{"compound": "In4AgNi", "space_group": "I422, No. 97", "method": "DFT (PBE)", "conventional cell volume [Å³]": 252.4, "number of atoms in the cell": 12}
{"compound": "HgCdS2", "space_group": "I-42d, No. 122", "method": "DFT (PBEsol)", "volume of the unit cell [Å³]": 400.3, "number of atoms in the cell": 16}
{"compound": "TiO2", "space_group": "P6222, No. 180", "method": "DFT (PBEsol)", "cell volume V [Å³]": 176.1, "number of formula units Z": 3, "volume per atom [Å³]": 19.57}
{"compound": "Zn2ScLiGe2", "space_group": "P-3m1, No. 164", "method": "r2SCAN meta-GGA", "cell volume [Å³]": 98.34, "number of atoms in the cell": 6}
{"compound": "TiYO3", "space_group": "R3c, No. 161", "method": "HSE06 hybrid DFT", "unit cell volume (hexagonal axes, 30 atoms) [Å³]": 358.4, "volume per atom [Å³]": 11.95}
{"compound": "MoZr2TaP4", "space_group": "Pmm2, No. 25", "method": "r2SCAN meta-GGA", "unit-cell volume (Z = 1) [Å³]": 135.2}
{"compound": "K2Cs2OBr2", "space_group": "I4/mmm, No. 139", "method": "r2SCAN meta-GGA", "conventional cell volume [Å³]": 503.1, "number of atoms in the cell": 14}
{"compound": "Zn2Ag3CuY", "space_group": "Fmm2, No. 42", "method": "r2SCAN+rVV10", "unit cell volume [Å³]": 472.6, "number of atoms in the cell": 28, "volume per atom [Å³]": 16.88}
{"compound": "B23C18N23", "space_group": "P-6m2, No. 187", "method": "r2SCAN meta-GGA", "unit cell volume (Z = 1) [Å³]": 594.6, "volume per atom [Å³]": 9.290}
{"compound": "PdNi2Si4", "space_group": "Cm, No. 8", "method": "DFT (PBEsol)", "conventional cell volume (14 atoms) [Å³]": 189.4}
{"compound": "Hg3Sb2BrCl", "space_group": "P1, No. 1", "method": "HSE06+D3(BJ)", "volume of the unit cell (7 atoms) [Å³]": 221.6}
{"compound": "AlThBaP3", "space_group": "Pnma, No. 62", "method": "r2SCAN meta-GGA", "unit cell volume (Z = 4) [Å³]": 650.6}
{"compound": "AgC2N3", "space_group": "Cmcm, No. 63", "method": "r2SCAN meta-GGA", "cell volume V [Å³]": 344.0, "number of atoms in the cell": 24}
{"compound": "stannite SnHgCu2Se4", "space_group": "I-42m, No. 121", "method": "PET-OMAD-S+D3(BJ) (machine-learned potential)", "volume of the unit cell [Å³]": 372.5, "number of atoms in the cell": 16, "volume per atom [Å³]": 23.28}
{"compound": "BiZrMg", "space_group": "P4/nmm, No. 129", "method": "r2SCAN+SOC", "unit cell volume [Å³]": 146.2, "number of atoms in the cell": 6}
{"compound": "SrIrZnSn", "space_group": "R3m", "method": "r2SCAN+SOC", "volume of the unit cell (hexagonal axes, Z = 3) [Å³]": 289.7, "volume per atom [Å³]": 24.14}
{"compound": "orthorhombic RhLaO3", "method": "HSE06 hybrid DFT", "cell volume V [Å³]": 247.2, "number of atoms in the cell": 20}
{"compound": "Pd8In2Sb", "space_group": "P4/mmm", "method": "r2SCAN meta-GGA", "cell volume [Å³]": 185.2, "number of formula units Z": 1, "volume per atom [Å³]": 16.84}
{"compound": "TiZrN2", "space_group": "P-6m2, No. 187", "method": "AM05", "unit cell volume [Å³]": 42.18, "number of atoms in the cell": 4, "volume per atom [Å³]": 10.55}
{"compound": "InScAl2O6", "space_group": "Cm", "method": "MACE-MPA-0 (machine-learned potential)", "unit cell volume [Å³]": 207.8, "number of formula units Z": 2}
{"compound": "CoFeB2", "space_group": "Pmc21, No. 26", "method": "WC", "volume of the conventional unit cell (Z = 2) [Å³]": 61.80, "volume per atom [Å³]": 7.725}
{"compound": "SnGe6Si", "space_group": "I-4, No. 82", "method": "DFT-LDA", "volume of the conventional unit cell [Å³]": 370.5, "number of formula units Z": 2}
{"compound": "RhPtMg4", "space_group": "Cmmm, No. 65", "method": "vdW-DF3-opt2", "volume of the conventional unit cell (12 atoms) [Å³]": 207.3, "volume per atom [Å³]": 17.28}
{"compound": "RuK4O4", "space_group": "C2/m, No. 12", "method": "MACE-MPA-0 (machine-learned potential)", "unit cell volume [Å³]": 357.9, "number of atoms in the cell": 18, "volume per atom [Å³]": 19.89}
{"compound": "NiCoIr10", "space_group": "I4/mmm, No. 139", "method": "r2SCAN meta-GGA", "volume of the unit cell [Å³]": 328.9, "number of atoms in the cell": 24, "volume per atom [Å³]": 13.70}
{"compound": "ZnYAsO", "space_group": "P4/nmm, No. 129", "method": "r2SCAN meta-GGA", "volume of the unit cell (Z = 2) [Å³]": 137.9}
{"compound": "VNi24Zn5O30", "space_group": "C2/m, No. 12", "method": "r2SCAN+U", "conventional cell volume [Å³]": 1115, "number of atoms in the cell": 120, "volume per atom [Å³]": 9.290}
{"compound": "Sc3NSe3", "space_group": "P-62m", "method": "DFT (PBEsol)", "cell volume V (7 atoms) [Å³]": 135.7}
{"compound": "Sn3Ti3Ta2Zr", "space_group": "Amm2, No. 38", "method": "r2SCAN+SOC", "unit cell volume [Å³]": 350.7, "number of formula units Z": 2, "volume per atom [Å³]": 19.48}
{"compound": "HgAuNa", "space_group": "P-6m2, No. 187", "method": "r2SCAN meta-GGA", "unit cell volume [Å³]": 66.54, "number of atoms in the cell": 3}
{"compound": "Ti2ZrHfPb4O12", "space_group": "I4mm, No. 107", "method": "DFT (PBEsol)", "cell volume V [Å³]": 536.1, "number of atoms in the cell": 40}
{"compound": "Sc6SiSe3S2", "space_group": "C2/m, No. 12", "method": "PET-OMAD-S (machine-learned potential)", "unit cell volume (Z = 2) [Å³]": 452.1}